DFT results

Li$_4$NH (lithium nitride hydride) in I4$_1$/a
functional: GGA-PBEsol
unit-cell volume: 227.1 Å³
number of atoms in the cell: 24
volume per atom: 9.464 Å³

AgSeO3 in P21/m, monoclinic
functional: HSE06 hybrid DFT
unit-cell volume (20 atoms): 253.6 Å³

ScIn$_2$P$_2$Bi in P$\bar{6}$m2
functional: DFT-LDA
unit-cell volume (6 atoms): 170.4 Å³

EuAl$_4$ in I4/mmm
functional: GGA-PBE
unit-cell volume (10 atoms): 210.7 Å³
volume per atom: 21.07 Å³

Ag in Fm-3m
functional: PET-OMat-S (machine-learned potential)
unit-cell volume (4 atoms): 71.45 Å³
volume per atom: 17.86 Å³

CsRbAu$_2$ in Fm$\bar{3}$m
functional: r2SCAN meta-GGA
unit-cell volume (16 atoms): 589.8 Å³

Cs2AgAuTe2 in P-6m2
functional: r2SCAN50
unit-cell volume: 218.9 Å³
number of formula units Z: 1

Rb2H4AsPO8 in C2
functional: MACE-MPA-0 (machine-learned potential)
unit-cell volume: 468.9 Å³
number of formula units Z: 2
volume per atom: 14.65 Å³